wurtzite AlN, Be–vacancy defect pair (Be_{Al}–V_{Al}) | PBE0 (remark: Be_Al–v_Al can rearrange into a lower defect) | (0/-1) defect level above the top of the valence band 1.92 eV | (-1/-2) defect level above the top of the valence band 2.65 eV | (-2/-3) defect level above the top of the valence band 3.23 eV
MgSO4 (space group Pnma), interstitial Cu | r2SCAN with HSE06 band edges (remark: further charges may be stable) | (+2/+1) defect level above the top of the valence band 1.95 eV | (+2/+1) defect level below the bottom of the conduction band 5.90 eV | (+1/-1) defect level above the top of the valence band 5.79 eV | (+1/-1) defect level below the bottom of the conduction band 2.05 eV
chalcopyrite AgAlS2 (space group I-42d), P on S's site | r2SCAN with HSE06 band edges | (+1/0) defect level above the top of the valence band 0.46 eV | (+1/0) defect level below the bottom of the conduction band 2.69 eV | (0/-1) defect level above the top of the valence band 1.55 eV | (0/-1) defect level below the bottom of the conduction band 1.60 eV
ThRb2F6 (space group P-62m), F vacancy (V_{F}), site 3g at 0.67 0 0.5 | DD-RSH-CAM (remark: further charges may be stable) | (+1/0) defect level above the top of the valence band 9.95 eV | (+1/0) defect level below the bottom of the conduction band 2.71 eV | (0/-1) defect level above the top of the valence band 11.57 eV | (0/-1) defect level below the bottom of the conduction band 1.10 eV